| Formula | Space group | Functional | Remark | Result |
|---|---|---|---|---|
| MgLa6Al | P4/mmm | PET-OMAD-S (machine-learned potential) | - | volume of the conventional unit cell 243.8 Å³; number of atoms in the cell 8 |
| KBiO2 | P4mm | SevenNet-l3i5+D3(BJ) (machine-learned potential) | doubtful: it relaxed to a cell whose proportions differ from the given one's by over 8% | volume of the unit cell 70.61 Å³; number of formula units Z 1 |
| Br | Cmce | rev-vdW-DF2 | - | cell volume V 241.3 Å³; number of atoms in the cell 8 |
| Li4UO5 | I4/m | r²SCAN | - | unit cell volume 198.6 Å³; number of atoms in the cell 20; volume per atom 9.930 Å³ |